Computed values

compound & space group & method & result \\
\hline
Pb4S3Te & C2/m & PET-OMat-S (machine-learned potential) & volume of the unit cell 464.3 Å³; number of formula units Z 2 \\
Cd4S2SeTe & R3m, No. 160 & PBEsol & volume of the unit cell (hexagonal axes) 665.6 Å³; number of formula units Z 3 \\
trigonal Te & P3121, No. 152 & CHGNet 0.3.0+D3(BJ) (machine-learned potential) & volume of the unit cell (3 atoms) 100.9 Å³ \\
CaB6 & Pm-3m & PBE0 & volume of the unit cell (7 atoms) 70.70 Å³ \\
BGaP2 & P-4m2, No. 115 & PBEsol & volume of the unit cell (Z = 1) 61.80 Å³; volume per atom 15.45 Å³ \\
BiBrCl2 & Cm, No. 8 & r²SCAN+rVV10 & volume of the unit cell 521.9 Å³; number of formula units Z 4 \\
PdPtSTe3 & P3m1, No. 156 & HSE06+D3(BJ) & volume of the unit cell (6 atoms) 126.4 Å³ \\
Fe5Li4O12Ti2 & P21, No. 4 & r²SCAN+U & volume of the unit cell 444.8 Å³; number of atoms in the cell 46; volume per atom 9.670 Å³ \\
IrMoTiZr & F-43m, No. 216 & PBEsol & volume of the unit cell (16 atoms) 257.4 Å³ \\
Ag3BaMg & P63/mmc, No. 194 & r2SCAN & volume of the unit cell 257.7 Å³; number of formula units Z 2 \\
In4B4As3Sb5 & Pmm2 & PBEsol & volume of the unit cell (Z = 1) 373.9 Å³ \\
Al4MnPt2 & R-3m, No. 166 & LDA & volume of the unit cell (hexagonal axes) 303.0 Å³; number of atoms in the cell 21 \\
CsCu3Co4Ge2O12 & Amm2 & r²SCAN+U & volume of the unit cell 538.1 Å³; number of atoms in the cell 44 \\
Mg2NiSc & Cmcm, No. 63 & r2SCAN & volume of the unit cell (Z = 4) 312.2 Å³; volume per atom 19.51 Å³ \\
AlTe & C2/m, No. 12 & rev-vdW-DF2 & volume of the unit cell 753.3 Å³; number of atoms in the cell 24 \\
MgMn4Ga3 & R-3m & r2SCAN & volume of the unit cell (hexagonal axes, Z = 3) 359.4 Å³; volume per atom 14.97 Å³ \\